First-principles data

PET-MAD-S 1.6 (machine-learned potential) gives YTiN2 in #166 a lowest ω_opt(Γ) (< 0 if imaginary) of 179.7 cm^-1. GGA-PBEsol gives Mg3Sc4Ta in #123 a lowest ω_opt(Γ) (< 0 if imaginary) of 60.29 cm^-1. GGA-PBEsol gives TiW2NbC2 in #6 a lowest ω_opt(Γ) (< 0 if imaginary) of 137.6 cm^-1, an electron-phonon coupling constant λ of 0.312 and an electron MFP at room temperature of 8.482 nm. PET-OMAD-S (machine-learned potential) gives Ag2Si3 in #164 a lowest ω_opt(Γ) (< 0 if imaginary) of 72.36 cm^-1. r2SCAN+D3(BJ) predicts that TaWS3Te in #156 (+3% uniaxial strain along [1-100]) has a lowest ω_opt(Γ) (< 0 if imaginary) of 22.15 cm^-1. PET-MAD-S 1.6 (machine-learned potential) gives Al5AsSb4 in #160 (at 6 GPa) a lowest ω_opt(Γ) (< 0 if imaginary) of 33.63 cm^-1. r²SCAN predicts that WIn2AsO8 in Cmmm (on the lattice of WIn2SbO8) has a lowest ω_opt(Γ) (< 0 if imaginary) of -201.8 cm^-1. GGA-PBEsol gives CdZnGeSe4 in I-4 (+2.4% uniaxial strain along [100], other dimensions held) a lowest ω_opt(Γ) (< 0 if imaginary) of 62.45 cm^-1. GGA-PBEsol predicts that FeIn in #123 has a lowest ω_opt(Γ) (< 0 if imaginary) of 209.5 cm^-1. MACE-MPA-0+D3(BJ) (machine-learned potential) gives CdZnI3Br in #1 a lowest ω_opt(Γ) (< 0 if imaginary) of 28.29 cm^-1. GGA-PBEsol predicts that orthorhombic perovskite LaGaO3 has a lowest ω_opt(Γ) (< 0 if imaginary) of 75.14 cm^-1. GGA-PBEsol gives Hf3Bi2 in #166 a lowest ω_opt(Γ) (< 0 if imaginary) of 58.28 cm^-1. GGA-PBEsol predicts that L12 NbRu3 (+1% uniaxial strain along [001]) has a lowest ω_opt(Γ) (< 0 if imaginary) of 141.3 cm^-1. GGA-PBEsol gives LaAgZnAs2 in #156 a lowest ω_opt(Γ) (< 0 if imaginary) of 54.95 cm^-1. SevenNet-0 (machine-learned potential) gives CsRbAu2O4 in #38 (at 1 GPa) a lowest ω_opt(Γ) (< 0 if imaginary) of 52.23 cm^-1. r²SCAN predicts that InGaAl2P2Sb2 in #3 (+2.4% biaxial strain in the (001) plane, other dimensions held) has a lowest ω_opt(Γ) (< 0 if imaginary) of 65.04 cm^-1.